First-principles data

baddeleyite (zirconia), Sr replacing Zr neighboring a F interstitial (Sr_Zr–F_i); PBE0 (remark: Sr_Zr–F_i(-1) can rearrange into a lower defect; the host may rearrange around Sr_Zr–F_i(-1); Sr_Zr–F_i can rearrange into a lower defect); (-3/-1) thermodynamic transition level above the valence band edge: 2.62 eV